Simulation summary

Task: estimate the r²SCAN+rVV10 result for C2/m NbTe2(10-1) on Fm-3m KH(100).
Answer: shortest distance across 2.93 Å and interface dipole 1.20 eV

Task: estimate the HSE result for F-43m InP(100) on F-43m CuI(100), fit 2 (remark: not checked against measurements).
Answer: valence offset (film less substrate) -0.90 eV and conduction offset (film less substrate) -2.06 eV